[HSE06] glassy O₀.₆₆₆₇Ti₀.₃₃₃₃, Tiᵢ, mean over sites (remark: this method failed its lab check; a learned potential made the glass; the carrier often lies away from the defect): (2+/4+) defect level above the top of the valence band = 3.31 eV, (2+/4+) defect level below the bottom of the conduction band = 0.93 eV, (1+/3+) defect level above the top of the valence band = 3.42 eV, (1+/3+) defect level below the bottom of the conduction band = 0.82 eV
[r2SCAN with HSE06 band edges] SrCu₂GeS₄ (P3₂21), Cr_Cu: (0/1+) defect level above the top of the valence band = 1.03 eV, (0/1+) defect level below the bottom of the conduction band = 1.35 eV
[r2SCAN+rVV10 with HSE06 band edges] anti-CdCl2-type Cs₂O, Tm_Cs (remark: further charges may be stable; 4f levels left out): (1+/2+) defect level above the top of the valence band = 0.91 eV, (1+/2+) defect level below the bottom of the conduction band = 1.35 eV, (0/1+) defect level above the top of the valence band = 2.21 eV, (0/1+) defect level below the bottom of the conduction band = 0.05 eV
[r2SCAN with HSE06 band edges] t-LaNbO₄, Mg_La: (1+/2+) defect level above the top of the valence band = 1.05 eV, (1+/2+) defect level below the bottom of the conduction band = 4.72 eV, (1-/1+) defect level above the top of the valence band = 1.17 eV, (1-/1+) defect level below the bottom of the conduction band = 4.61 eV